crystal & space group & functional & crystal density [g/cc] & energy relative to competing phases [meV/atom] & energy of cohesion [eV per atom] \\
\hline
AuLiF6 & R-3 & r2SCAN & 5.44 & -121 & 2.92 \\